Computed values

Mn2AtCl3 [#164] / r2SCAN+U+rVV10 shifted to the HSE06 gap / onset of direct absorption at 1 per μm: 4.27 eV / calculated onset above band gap: 0.84 eV / onset of direct absorption at 10 per μm: 4.78 eV / direct absorption at 589 nm: 0.00 per μm / efficiency of an ideal solar cell 0.5 μm thick by direct absorption: 0.1 %
Zr6Fe2Al [Immm] / DFT (r2SCAN) / states at the Fermi level per eV per atom of its element (Zr 4d): 1.05 / states at the Fermi level per eV per atom of its element (Fe 3d): 0.62 / states at the Fermi level per eV per atom of its element (Al 3p): 0.34
Cr3FeRh4 [#139] / DFT (r2SCAN) / mean Bader charge (Cr): 0.84 e / mean Bader charge (Fe): 0.50 e / mean Bader charge (Rh): -0.76 e
Co2Ge3 [#15] / DFT (r2SCAN) / states at the Fermi level per eV per atom of its element (Co 3d): 0.53 / states at the Fermi level per eV per atom of its element (Ge 4s): 0.025 / states at the Fermi level per eV per atom of its element (Ge 4p): 0.13
K5Hg3F12 [#189] / DFT (r2SCAN) / site moments (Hg): 0.11 μB
Mn3O5F [#10] / r2SCAN+U / magnetisation: 1.32 T / spin polarisation at Fermi level: 100 %
CsZnPuCl6 [#149] / r2SCAN+rVV10 shifted to the HSE06 gap / onset of direct absorption at 1 per μm: 5.45 eV / calculated onset above band gap: 1.84 eV / onset of direct absorption at 10 per μm: 6.18 eV / direct absorption at 589 nm: 0.00 per μm / efficiency of an ideal solar cell 0.5 μm thick by direct absorption: 0.1 %
Ba3Ga4Ge2 [#12] / DFT (r2SCAN) / states at the Fermi level per eV per atom of its element (Ba 5d): 0.61 / states at the Fermi level per eV per atom of its element (Ga 4s): 0.018 / states at the Fermi level per eV per atom of its element (Ga 4p): 0.27 / states at the Fermi level per eV per atom of its element (Ge 4s): 0.017 / states at the Fermi level per eV per atom of its element (Ge 4p): 0.17